Simulation summary

Sc6Mn2Bi in Immm, #71 was studied in DFT-r2SCAN, where its formation energy per atom equals -0.20 eV per atom.

Within DFT-r2SCAN, Mg3NiSi3 in C2/m is found to have a formation energy per atom of -0.22 eV per atom.